Calculated properties

Task: estimate the PBEsol result for GaSc₂Al₃N₆ in P3m1.
Answer: lowest zone-center optical phonon frequency (negative if imaginary) 107.3 cm^-1, mean linear thermal expansivity at room temperature 8.770 ppm/K, overall Grueneisen parameter (T = 300 K) 1.942, isobaric heat capacity Cp at room temperature 221.6 J/(mol K) and entropy (298.15 K) 182.3 J/(mol K)

Q: What does r2SCAN give for ordered AlP₀.₂₅As₀.₇₅ in Pm?
A: The lowest zone-center optical phonon frequency (negative if imaginary) is 78.48 cm^-1, the mean linear thermal expansivity at room temperature is 4.179 ppm/K, the overall Grueneisen parameter (T = 300 K) is 0.621, the isobaric heat capacity Cp at room temperature is 43.30 J/(mol K) and the entropy (298.15 K) is 49.44 J/(mol K).

Q: What does r2SCAN give for NiGaSn in F-43m?
A: The lowest zone-center optical phonon frequency (negative if imaginary) is 148.7 cm^-1, the mean linear thermal expansivity at room temperature is 14.07 ppm/K, the overall Grueneisen parameter (T = 300 K) is 1.946, the isobaric heat capacity Cp at room temperature is 73.83 J/(mol K) and the entropy (298.15 K) is 106.86 J/(mol K).

Q: What does PET-OMAD-S (machine-learned potential) give for ordered Ge₀.₂Si₀.₈ in C2/m?
A: The lowest zone-center optical phonon frequency (negative if imaginary) is 87.55 cm^-1, the mean linear thermal expansivity at room temperature is 2.061 ppm/K, the overall Grueneisen parameter (T = 300 K) is 0.308, the isobaric heat capacity Cp at room temperature is 20.70 J/(mol K) and the entropy (298.15 K) is 22.88 J/(mol K).

As measured, ZnSe (F-43m) has a linear thermal expansion coefficient of 7.2 10⁻⁶/K (CVD), a linear thermal expansion coefficient of 7.6 10⁻⁶/K (300 K), a Grüneisen parameter of 0.75 (high-temperature value, thermal expansion) and a heat capacity of 49 J/(mol K) (300 K). As measured, ZnSe (zincblende, F-43m) has a linear thermal expansion coefficient of 7.6 10⁻⁶/K.
Q: What does PBEsol give for wurtzite ZnSe in P63mc?
A: The lowest zone-center optical phonon frequency (negative if imaginary) is 53.27 cm^-1, the mean linear thermal expansivity at room temperature is 7.172 ppm/K, the linear thermal expansion coefficient perpendicular to the c axis at room temperature is 7.385 ppm/K, the linear thermal expansivity along c at room temperature is 6.745 ppm/K, the overall Grueneisen parameter (T = 300 K) is 0.798 and the isobaric heat capacity Cp at room temperature is 47.54 J/(mol K).

Q: What does PET-OMAD-S (machine-learned potential) give for GeSi2 in C2/m?
A: The lowest zone-center optical phonon frequency (negative if imaginary) is 95.54 cm^-1, the mean linear thermal expansivity at room temperature is 2.696 ppm/K, the overall Grueneisen parameter (T = 300 K) is 0.387, the isobaric heat capacity Cp at room temperature is 63.36 J/(mol K) and the entropy (298.15 K) is 73.74 J/(mol K).

Q: What does r2SCAN give for Mo₃Al₅ in Cmmm?
A: The lowest zone-center optical phonon frequency (negative if imaginary) is 121.6 cm^-1, the mean linear thermal expansivity at room temperature is 8.463 ppm/K, the overall Grueneisen parameter (T = 300 K) is 1.725, the isobaric heat capacity Cp at room temperature is 181.60 J/(mol K) and the entropy (298.15 K) is 196.80 J/(mol K).

Q: What does PBEsol give for IrPt in R3̄m?
A: The lowest zone-center optical phonon frequency (negative if imaginary) is 111.5 cm^-1, the mean linear thermal expansivity at room temperature is 7.241 ppm/K, the linear thermal expansion coefficient perpendicular to the c axis at room temperature is 6.816 ppm/K, the linear thermal expansivity along c at room temperature is 8.093 ppm/K, the overall Grueneisen parameter (T = 300 K) is 2.584 and the isobaric heat capacity Cp at room temperature is 50.80 J/(mol K).